First-principles data

ZrS2(0001) (P-3m1)/InN(11-20) (P63mc) interface, coincidence cell 3
functional: r2SCAN+rVV10
work per unit area to separate the interface into two free surfaces: 0.618 J/m^2
shortest distance across the interface: 2.02 Å
interface dipole: 0.558 eV

MnTi4S8 [C2/m]
functional: DFT-r2SCAN
PDOS(EF) of manganese 3d orbitals per eV per atom of Mn: 0.11
PDOS(EF) of titanium 3d orbitals per eV per atom of Ti: 0.77
PDOS(EF) of sulfur 3p orbitals per eV per atom of S: 0.066

In4SbS8 [Cm, no. 8]
functional: DFT-HSE06
highest S on-site moment magnitude within atom-centered spheres: 0.22 Bohr magnetons
highest Sb on-site moment magnitude within atom-centered spheres: 0.12 Bohr magnetons

CeNdN2 [R-3m]
functional: DFT-r2SCAN
CIE 1976 lightness: 58
CIE a*: 12
b* (CIELAB color): 3
CIE 1976 a,b chroma: 13

Ir3Ni3Cd2 [Pmmm, no. 47]
functional: DFT-PBEsol
remark: without LO-TO splitting
highest-frequency Γ mode without LO–TO splitting: 235 cm^-1

Rb2SiH6 [Fm-3m]
functional: DFT (LDA)
hole effective mass (harmonic mean over directions): 1.075 mₑ
shear modulus (VRH average): 12.45 GPa
VRH-averaged elastic modulus E: 31.93 GPa
second-order elastic constant C11: 39.16 GPa
second-order elastic constant C12: 17.06 GPa

SrCu3InS4 [Ama2]
functional: DFT-r2SCAN
volume per atom: 20 Å³ per atom

CaMnIrP2 [I-4m2, no. 119]
functional: DFT-r2SCAN
compression modulus: 109 GPa

YMnCrO6 [P-31c, no. 163]
functional: r2SCAN+U
remark: has imaginary modes
frequency of the most unstable phonon mode: -200 cm^-1
highest phonon frequency ω_max: 743 cm^-1

NbZrCN [R3m, no. 160]
functional: DFT-HSE06
theoretical energy gap: 0.0 eV

PtSnTe4 [P2/m, no. 10]
functional: r2SCAN+rVV10
single-layer ionization energy (IE): 4.99 eV
electron affinity of the monolayer: 4.80 eV
vertical distance between the top and bottom atoms of a layer: 3.30 Å
interlayer spacing in the crystal: 5.83 Å
min. interlayer contact length: 3.50 Å

EuC2 [I4/mmm, no. 139]
functional: DFT-r2SCAN
lowest optical-branch frequency at the BZ center (negative for an imaginary mode): 229.4 cm^-1

Y2InSn2 [P4/mbm]
functional: DFT-r2SCAN
reflectance at 450 nm: 58 %
reflectance at 550 nm: 51 %
reflectance at 633 nm: 52 %
reflectance at 650 nm: 54 %

melt-quenched amorphous Ge–Te–Se (6 at.% Ge, 59 at.% Te and 35 at.% Se)
functional: r2SCAN+rVV10
remark: a learned potential made the glass
volumetric mass density: 5.24 g/cm3

Pd3PtS4 [P42/m, no. 84]
functional: r2SCAN + SOC
remark: The undoped crystal's own electrons and holes change the coefficient by 10 μV/K or more up to 10¹⁹ per cm³ at 300 K, up to 10²⁰ at 600 K and up to 10²⁰ at 900 K, and the second set's often at heavier doping and lower temperature too. Those values, of which some even have their sign reversed, hang on the gap, and on giving electrons and holes the same relaxation time. r2SCAN usually makes a gap too narrow. HSE06 gives these bands a gap of 0.76 eV
intrinsic Seebeck coefficient along the a axis at 300 K: -222 μV K⁻¹
intrinsic Seebeck coefficient along the a axis at 600 K: -192 μV K⁻¹
intrinsic Seebeck coefficient along the a axis at 900 K: -194 μV K⁻¹
Seebeck coefficient along c at zero doping and T = 300 K: 225 μV K⁻¹
Seebeck coefficient along c at zero doping and T = 600 K: 165 μV K⁻¹
Seebeck coefficient along c at zero doping and T = 900 K: 110 μV K⁻¹

Sr2FeOsO6 [Fm-3m, no. 225]
functional: r2SCAN + SOC
MCA constant: 8.52 MJ/m³
magnetic anisotropy energy (MAE): 3.3 meV per magnetic atom

La2Pt4Cu3 [Cmce, no. 64]
functional: anisotropic Eliashberg theory in r2SCAN
anisotropic Migdal–Eliashberg critical temperature Tc calculated with r²SCAN: 0.0 K

Ti4V5 [I4/mmm, no. 139]
functional: r2SCAN+D3(BJ)
remark: doubtful: the cells may be in different spin or electronic states, so their differences needn't come from the stated change
electronic density of states near the Fermi level (within about 0.2 eV): 1.837 states/eV per atom

BiSc(BO3)2 [R-3, no. 148]
functional: G0W0 with spin-orbit coupling
theoretical energy gap: 5.2 eV

CuO [I4/m, no. 87]
functional: DFT-r2SCAN
F_vib including zero-point energy at 50 K: 59 meV per atom
F_vib including zero-point energy at 100 K: 57 meV per atom
F_vib including zero-point energy at 200 K: 47 meV per atom
F_vib including zero-point energy at 298 K: 30 meV per atom
F_vib including zero-point energy at 600 K: -63 meV per atom
F_vib including zero-point energy at 1000 K: -242 meV per atom

MnPt8Al2 [C2/m, no. 12]
functional: DFT-r2SCAN
magnitude of the Al quadrupole coupling constant: 5.09 MHz
maximum aluminum nuclear quadrupole resonance (NQR) frequency: 1.51 MHz

KBiTeO6 [P312]
functional: DFT-r2SCAN
volume per atom: 17 Å³ per atom

GeAsP [P21, no. 4]
functional: r2SCAN+rVV10
elastic constant C11: 109 GPa
elastic constant C12: 29.8 GPa
elastic constant C13: 21.9 GPa
elastic constant C22: 110 GPa
elastic constant C23: 22.0 GPa
elastic constant C33: 25.5 GPa

MgRh3Zn4 [P4/mmm, no. 123]
functional: DFT-r2SCAN
nearest-neighbour bond length d(Rh–Zn): 2.56 Å
nearest-neighbour bond length d(Mg–Zn): 2.68 Å